According to HSE06, monoclinic Y<sub>2</sub>Si<sub>2</sub>O<sub>7</sub> (space group P2<sub>1</sub>/m) has a cell volume of 283.1 Å³ and a number of formula units Z of 2. At the r2SCAN+SOC level, tetragonal ScTi<sub>3</sub>P<sub>2</sub> (space group I4mm) shows a cell volume (Z = 2) of 187.3 Å³. At the B3LYP level, Rb2NiTeO6 (space group P-3m1) shows a cell volume of 175.8 Å³ and a number of atoms in the cell of 10. According to r²SCAN, orthorhombic ScTi<sub>3</sub>Si<sub>2</sub> (space group Fmm2) has a cell volume (Z = 4) of 395.6 Å³ and a volume per atom of 16.48 Å³.